With DFT (PBEsol), we obtain for MgZn2In2Se6 (P1) (-2% biaxial strain in the (100) plane) a computed energy gap of 0.84 eV.